DFT results

cubic Eu2Ir2O7 (europium iridium oxide) (Fd-3m); r²SCAN; O 2p PDOS per atom integrated over occupied states: 4.8; mean energy of the filled oxygen 2p states measured from the Fermi level: -4.40 eV
orthorhombic KFeF4 (potassium iron fluoride) (Cmcm); r2SCAN+U; maximum sphere-projected spin moment: 4.03 Bohr magnetons; energy difference E_non-AM − EAM between the most stable non-altermagnetic and altermagnetic orders: -53 meV per magnetic atom
Fm-3m Ca(100)/I-42m Cu2ZnGeSe4(001); r2SCAN+rVV10 with HSE06 band edges (remark: this method failed a lab check: a barrier's change between two metals on one substrate); n-SBH: 0.00 eV; p-SBH: 0.79 eV
cubic ordered In0.75Al0.25As (P-43m); r2SCAN+rVV10; me* (DOS): 0.056 m_e; effective conduction band density of states (300 K): 3.3e+17 per cm³; energy separation between the two lowest conduction bands: 1.07 eV; hole effective mass: 0.51 m_e; valence-band density-of-states effective mass: 2.0 m_e; NV (300 K): 7.2e+19 per cm³
Cs2K3NaH4Br2 (Amm2); DFT-LDA; electron effective mass m*: 0.66 m_e
rhombohedral BaCu4As2 (barium copper arsenide) (R-3m), mobile electrons; r2SCAN+SOC (remark: The undoped crystal's own electrons and holes change the coefficient by 10 μV/K or more up to 10²¹ per cm³ at 300 K, up to 10²¹ at 600 K and up to 10²¹ at 900 K, and the second set's often at heavier doping and lower temperature too. Those values hang on the overlap, and on giving electrons and holes the same relaxation time. r2SCAN can close a real gap); (PF/τ)_max (300 K): 1.0 ×10¹⁰ W/(m K² s); (PF/τ)_max (600 K): 2.4 ×10¹⁰ W/(m K² s)
Cu(111) bonded to Sn-terminated SrSnO3(010); r2SCAN+rVV10 with HSE06 band edges; n-SBH: 1.07 eV
cubic Eu4Re6O19 (europium rhenium oxide) (I23); r²SCAN; calculated fundamental gap including spin–orbit effects: 0.00 eV
hexagonal ordered Ge0.5Si0.5C (P-6m2), uniaxially strained by +1.5% along [1-100], zero transverse strain; HSE06+D3(BJ); calculated energy gap: 2.22 eV
Ca2Fe2P2N (C2/m); r²SCAN; EFG tensor eigenvalue Vzz for P: 0.86 ×10²¹ V/m²; ηQ(P): 0.26; EFG tensor eigenvalue Vzz for N: -1.17 ×10²¹ V/m²; ηQ(N): 0.18; magnitude of CQ(N): 0.579 MHz; frequency of the uppermost N NQR line: 0.461 MHz
SiGeCl4 (Pmn21), +1% biaxial strain in the (100) plane; HSE06+D3; calculated energy gap: 2.91 eV
tetragonal Ta-Ru-Ni-Al compound Ta4Ru2NiAl9 (P4mm), -4.5% biaxial strain in (001), no Poisson relaxation; SevenNet-l3i5 (machine-learned potential); strain energy Es: 75.20 meV atom⁻¹; average of the two in-plane principal stresses (tension taken as positive): -19.50 GPa
Fm-3m CaF2(111) on a R3m MoS2(0001) substrate; r2SCAN+rVV10; work of separation W_sep: 0.25 J/m^2; smallest cross-interface atomic separation: 3.08 Å; interfacial dipole shift: 0.13 eV
tetragonal Ca-Ir-Zn-Ga compound Ca2Ir4ZnGa3 (P-4m2); r²SCAN; 11 component of the elastic stiffness tensor in Voigt notation: 170 GPa; 12 component of the elastic stiffness tensor in Voigt notation: 83.8 GPa; 13 component of the elastic stiffness tensor in Voigt notation: 129 GPa; 33 component of the elastic stiffness tensor in Voigt notation: 178 GPa; 44 component of the elastic stiffness tensor in Voigt notation: 33.7 GPa; 66 component of the elastic stiffness tensor in Voigt notation: 44.5 GPa
TaSe2/α-In2Se3 monolayer (octahedral In down); r2SCAN+rVV10; unrelaxed work of adhesion: 0.253 J/m^2; equilibrium interlayer distance deq: 3.40 Å; work function Φ of the contact: 5.61 eV; vacuum-level shift ΔE_vac upon sheet adsorption: -1.35 eV
trigonal Cs3SnGe2Cl9 (P-3m1); r2SCAN+rVV10; electron effective mass m*: 0.31 m_e
orthorhombic TaRhTe4 (tantalum rhodium telluride) (Pmn21); r2SCAN+rVV10; Fermi-level DOS including spin-orbit effects: 0.13 per eV per atom
tetragonal Fe-Co-Al compound Fe3CoAl4 (I4/mmm); r²SCAN; K0: 133 GPa
hexagonal W-Mn compound WMn2 (P63/mmc), Mg(Mn) (site 1 of 2), substituted fraction x = 1/24; r2SCAN+SOC; density of states within about 0.4 eV of the Fermi energy: 1.190 states/eV per atom
tetragonal AgZn2GaO4 (silver zinc gallium oxide) (I-42m); r²SCAN; lowest zone-center optical phonon frequency (negative if imaginary): 68.09 cm⁻¹
monoclinic Cs2NpPuSe4 (cesium neptunium plutonium selenide) (P2/m); r2SCAN+rVV10; electron effective mass along [010]: 3.4 m_e; electron mass in a direction 3° away from the perpendicular to the b–c plane: 42 m_e
monoclinic La8Al2Ge (lanthanum aluminum germanide) (C2/m), (001)-oriented surface, d_slab = 6.7 Å; HSE; vacuum work function: 3.08 eV
triclinic Ni2CrV3(PO4)6 (P1); r2SCAN+U; magnetization M: 0.31 Bohr magnetons per atom
CuInTe2 (Pmn21); PET-MAD-S 1.6 (machine-learned potential); lowest zone-center optical phonon frequency (negative if imaginary): 37.70 cm⁻¹